Computed values

LaYPd4 (No. 63) by r²SCAN → heat of formation -0.86 eV/atom
Ni6RhCo (No. 123) by MACE-MPA-0 (machine-learned potential) → heat of formation 0.03 eV/atom
ScCu9In2 (No. 166) by r²SCAN → heat of formation -0.10 eV/atom
Sc4Pd4SnPb (No. 128) by PBEsol → heat of formation -0.85 eV/atom
GaAlBAs3 (Cm) by SevenNet-0 (machine-learned potential) → heat of formation -0.16 eV/atom
Cs2KPuCl6 (No. 14) by r²SCAN+rVV10 → heat of formation -2.44 eV/atom
ordered BeZn1.5Cd0.5S2Te (No. 1) by HSE06 → heat of formation -0.78 eV/atom
AgMgInS3 (No. 8) by PET-OMat-S (machine-learned potential) → heat of formation -0.76 eV/atom
AgZnInSe3 (No. 8) by r²SCAN+rVV10 → heat of formation -0.59 eV/atom
LaBi3Te6 (No. 11) by r²SCAN+rVV10 → heat of formation -0.65 eV/atom
Ca2Rh (I4/mcm) by OFR2 (remark: doubtful: it includes the strain energy of another functional's geometry) → heat of formation -0.28 eV/atom
Ni4B3 (Pnma) by AM05 → heat of formation -0.36 eV/atom [expt.: formation enthalpy -179.1 kJ/mol, or -0.2652 eV/atom (orthorhombic, 298 K)]